Computed values

r²SCAN predicts that the FeGeMn(0001) surface (#164) has an electron work function of 3.68 eV.

r²SCAN gives the DyNi₄Si(041) surface (#65) (treated as non-magnetic) an electron work function of 3.97 eV.